Computed values

- LiYSSe [R3m]: r²SCAN+D3(BJ) lowest zone-center optical phonon frequency (negative if imaginary) 138.6 cm⁻¹, one-third of the trace of the high-frequency dielectric tensor 5.793, n_avg (long-wavelength limit, mean over directions) 2.407, birefringence Δn (n_e − n_o) -0.201
- ZnAl5 [P4/mmm]: r2SCAN ω_p 10.72 eV, rms electron group velocity at E_F 14.9 ×10⁵ m/s, ρ_0λ product 6.76 ×10⁻¹⁶ Ω m², smallest intraband plasma frequency 10.14 eV, largest principal plasma frequency 11.01 eV, ρλ along the most favorable axis 6.53 ×10⁻¹⁶ Ω m²
- calcium peroxide [C2/c], under uniaxial strain of +3% in the [010] direction, other dimensions fixed: r2SCAN static relative permittivity 9
- Mo-ended Mo2B(001) (CuAl2 structure)–Bi(0001) interface: r²SCAN+rVV10 separation work 2.39 J m-2, work of adhesion W_ad (at most 2γ_metal) 0.62 J m-2, Young's contact angle 0 degrees, interfacial distance 2.08 Å